MgHg2Cd2Te5 (#119) by r2SCAN+rVV10 => conventional cell volume (20 atoms) 688.0 Å³
HgZn3Te4 (#25) by PET-OMAD-S (machine-learned potential) => conventional cell volume 236.2 Å³, number of atoms in the cell 8
LiIr (P63/mmc) by r2SCAN meta-GGA => conventional cell volume (Z = 2) 53.04 Å³, volume per atom 13.26 Å³
LaScNb2O8 (#82) by MACE-MPA-0 (machine-learned potential) => conventional cell volume (24 atoms) 311.5 Å³
CoSn2 (I4/mcm) by SevenNet-0 (machine-learned potential) => conventional cell volume 222.9 Å³, number of atoms in the cell 12
TiFeNiGa (#216) by WC (remark: not the ground state) => conventional cell volume (16 atoms) 194.0 Å³, volume per atom 12.13 Å³
Ba2Si (#62) by SevenNet-0+D3(BJ) (machine-learned potential) (remark: doubtful: it relaxed to a cell whose proportions differ from the given one's by over 8%) => conventional cell volume 450.1 Å³, number of atoms in the cell 12
wurtzite AlAs by GGA-PBEsol => conventional cell volume (Z = 2) 91.65 Å³, volume per atom 22.91 Å³